{"compound": "RhAu2Zn2", "space_group": "Cmmm", "method": "r2SCAN meta-GGA", "interband imaginary permittivity ε″ at 3 eV": 9.2, "interband imaginary permittivity ε″ at 5 eV": 6.7}
{"compound": "Pb2Hg4O(NO3)6", "space_group": "Fd-3m, cubic", "method": "r2SCAN meta-GGA", "theoretical smallest same-k valence-to-conduction gap with SOC [eV]": 2.46}
{"compound": "Ni(001) on MoSi2(101) (molybdenum disilicide structure)", "method": "r²SCAN+rVV10", "remark": "this method failed its lab check", "ideal work of separation [J m-2]": 4.26, "W_adh (upper limit 2 × metal surface energy) [J m-2]": 4.26, "equilibrium wetting angle θeq [deg]": 63}
{"compound": "Fm-3m Cu(100)/I-43d Bi4Ge3O12(110)", "method": "r²SCAN+rVV10 with HSE06 band edges", "remark": "this method failed a lab check: a barrier's change between two metals on one substrate", "electron injection barrier [eV]": 1.77, "hole injection barrier [eV]": 2.81}
{"compound": "interface of β-In0.5Al1.5O3 with β-Ga1.25Al0.75O3, strained to β-Ga2O3 (001)", "method": "a dielectric-dependent hybrid + spin-orbit coupling", "Ec(β-Ga1.25Al0.75O3) - Ec(β-In0.5Al1.5O3) [eV]": -0.197, "theoretical band gap Eg of β-In0.5Al1.5O3 [eV]": 6.11, "theoretical band gap Eg of β-Ga1.25Al0.75O3 [eV]": 5.71}
{"compound": "ordered Ge0.3125Si0.6875", "space_group": "P1, triclinic", "method": "r2SCAN meta-GGA", "bulk-to-shear modulus ratio": 1.36, "compressional wave velocity [km/s]": 7.26, "transverse elastic wave velocity vt [km/s]": 4.42, "mean sound velocity vm [km/s]": 4.89, "θD [K]": 528, "κ_min [W/(m K)]": 1.2}
{"compound": "FeOCl", "space_group": "Pmmn, orthorhombic", "method": "LAK", "spin moment per Fe atom [μ_B]": 3.85}
{"compound": "Fr2BrCl7", "space_group": "I4/mmm", "method": "r²SCAN+rVV10", "m* of holes parallel to the (001) plane [m_e]": 0.64, "hole mass parallel to the c-axis [m_e]": 29}
{"compound": "ordered Zr0.25Ti0.75N", "space_group": "Pm-3m, cubic", "system": "zirconium 3d core state, reference: zirconium, in space group 194", "method": "r2SCAN meta-GGA", "binding energy EB (EF = 0) [eV]": 179.31, "core-electron binding energy shift (ΔCEBE) [eV]": 0.51, "initial-state contribution to the core-level shift [eV]": -0.02, "screening contribution to ΔEB [eV]": 0.53}
{"compound": "NiV2Te2O10", "space_group": "P-1", "system": "(010) surface, ending in Te over O", "method": "r²SCAN+U", "atom-projected moment m of the Ni atoms closest to the surface [μ_B]": 1.68}
{"compound": "Cu2(HF)2(HF2)F2", "space_group": "C2/c", "method": "HSE06 hybrid DFT", "theoretical min. direct gap [eV]": 0.65}
{"compound": "CsRb2TiCl6", "space_group": "Pmmn, orthorhombic", "method": "r²SCAN+U+rVV10", "Curie–Weiss temperature [K]": -0.53}
{"compound": "(116) Ti4ZnGe7 surface", "space_group": "I-4m2, tetragonal", "method": "DFT-LDA", "γ_surf [J m-2]": 1.52}
{"compound": "B33 ZrNi", "space_group": "Cmcm, orthorhombic", "method": "r2SCAN meta-GGA", "ωp [eV]": 3.69, "rms band velocity at the Fermi level [×10⁵ m/s]": 4.25, "product of electrical resistivity ρ and carrier mean free path λ [×10⁻¹⁶ Ω m²]": 16.0, "minimum plasma frequency [eV]": 3.30, "ħω_p (max) [eV]": 4.18, "ρ × λ (best axis) [×10⁻¹⁶ Ω m²]": 12.5}
{"compound": "ScPt2Ge", "space_group": "Cmcm, orthorhombic", "method": "r2SCAN meta-GGA", "L* (CIELAB colour)": 76, "a* (CIELAB colour)": 0.00, "b* value": -1, "C* (CIELAB color)": 1}
{"compound": "MgSbO2F", "space_group": "P21/m, monoclinic", "system": "uniaxial strain ∥ [001]: -2%", "method": "r²SCAN+rVV10", "frequency of the lowest Γ-point optical mode (negative values denote imaginary frequencies) [cm-1]": 80.35}